Calculated properties

When BiMg2ScMo6O24 in #4 is calculated with DFT-HSE06, the calculated E_gap is 2.71 eV.
We ran r2SCAN+rVV10 on the 121Sb Mössbauer spectrum of Ca4SbAs2 in I-42d and found that its isomer shift at Sb nuclei (InSb standard) is 1.02 mm/s, its Mössbauer quadrupole coupling of antimony is -2.79 mm/s, its principal EFG component Vzz at the Sb site is 6.37 ×10²¹ V/m² and its quadrupole asymmetry parameter for antimony is 0.00.
We ran r2SCAN+rVV10 on SnGeSe2 in #6 and found that its bulk modulus is 38 GPa.
We ran DFT-r2SCAN on Ac2SH4 in #166 and found that its ΔHf is -1.19 eV/atom.